{"formula": "Sn3O4", "sg": "Pbam", "case": "at 300 K", "xc": "DFT (r2SCAN)", "phonon frequency at which cumulative κ_lat reaches 50% of the total [1/cm]": 49, "phonon frequency at which cumulative κ_lat reaches 90% of the total [1/cm]": 184}
{"formula": "monoclinic O2 Tc1", "sg": "P21/c", "case": "for T = 300 K", "xc": "DFT (r2SCAN)", "phonon frequency at which cumulative κ_lat reaches 50% of the total [1/cm]": 102, "phonon frequency at which cumulative κ_lat reaches 90% of the total [1/cm]": 232}
{"formula": "triclinic Ag2 Ca1 F8 Zn1", "sg": "P-1", "case": "for T = 300 K", "xc": "DFT (r2SCAN)", "phonon frequency at which cumulative κ_lat reaches 50% of the total [1/cm]": 84, "phonon frequency at which cumulative κ_lat reaches 90% of the total [1/cm]": 308}
{"formula": "tetragonal Hf1 O4 Sn1", "sg": "I-4m2", "case": "for T = 600 K", "xc": "DFT (r2SCAN)", "phonon frequency at which cumulative κ_lat reaches 50% of the total [1/cm]": 78, "phonon frequency at which cumulative κ_lat reaches 90% of the total [1/cm]": 245}
{"formula": "ScInS3", "sg": "P21/m", "case": "at 300 K", "xc": "r2SCAN+rVV10", "phonon frequency at which cumulative κ_lat reaches 50% of the total [1/cm]": 43, "phonon frequency at which cumulative κ_lat reaches 90% of the total [1/cm]": 191}